Calculated properties

V3Zn [Pm-3n]
functional: HSE06
unit cell volume: 105.1 Å³
number of formula units Z: 2

BaTeSe [Imm2]
functional: GGA-PBEsol
volume of the unit cell (Z = 4): 411.1 Å³
volume per atom: 34.26 Å³

BaSrHfTiO6 [Pmm2]
functional: GGA-PBEsol
cell volume V (10 atoms): 132.4 Å³
volume per atom: 13.24 Å³

La4Ni6Pt2SiGe7 [I-42m]
functional: HSE06
cell volume V: 693.3 Å³
number of atoms in the cell: 40

GeSi2 [P3m1]
functional: Tersoff (force field)
volume of the unit cell: 125.1 Å³
number of formula units Z: 2

Al2NP [P3m1]
functional: PBE+D3(BJ)
cell volume V: 108.0 Å³
number of formula units Z: 2

Ca5MgS6 [C2/m]
functional: r²SCAN
volume of the conventional unit cell (24 atoms): 533.0 Å³

MnPdF6 [R-3]
functional: r2SCAN+U
volume of the conventional unit cell (hexagonal axes, 24 atoms): 316.3 Å³

Ca2AuSb [P4/mmm]
functional: PET-OMat-S (machine-learned potential)
volume of the unit cell (Z = 1): 106.4 Å³

NbCrCo2 [P4/mmm]
functional: r²SCAN
volume of the unit cell: 53.56 Å³
number of formula units Z: 1
volume per atom: 13.39 Å³

CoAg5 [P4/mmm]
functional: MACE-MPA-0 (machine-learned potential)
unit cell volume (Z = 1): 101.3 Å³

GeSi5N8 [F-43m]
functional: GGA-PBEsol
conventional cell volume (56 atoms): 478.5 Å³

Al2CS [Pmc21]
functional: r²SCAN
conventional cell volume: 122.0 Å³
number of formula units Z: 2

Y2BiNpO8 [Cmmm]
functional: r²SCAN
cell volume V: 355.9 Å³
number of formula units Z: 2

LaPtPdIn [R3m]
functional: PET-OMat-S (machine-learned potential)
volume of the conventional unit cell (hexagonal axes, Z = 3): 270.6 Å³

Zr3Nb2Se10 [C2/m]
functional: r2SCAN+D3(BJ)
unit cell volume: 718.1 Å³
number of formula units Z: 2

KBaMo6S6 [P-6]
functional: HSE06
cell volume V (14 atoms): 291.8 Å³

Rh5Au [P4/mmm]
functional: PET-OMat-S (machine-learned potential)
cell volume V: 88.19 Å³
number of formula units Z: 1

Ba2SrAg [Pnma]
functional: MACE-MPA-0 (machine-learned potential)
cell volume: 752.2 Å³
number of atoms in the cell: 16

1T-NbS2 [P-3m1]
functional: rVV10
unit cell volume (Z = 1): 59.78 Å³

BeCoF6 [R-3]
functional: r²SCAN
cell volume (hexagonal axes, Z = 3): 223.4 Å³
volume per atom: 9.310 Å³

Mg4Ag3Au [Im-3m]
functional: EAM (force field)
cell volume V: 312.1 Å³
number of atoms in the cell: 16

In2AlGaP4 [Cm]
functional: r2SCAN+D4
unit cell volume (16 atoms): 362.9 Å³
volume per atom: 22.68 Å³

Cs2AuI [R-3m]
functional: GGA-PBE
cell volume V (hexagonal axes): 672.4 Å³
number of atoms in the cell: 12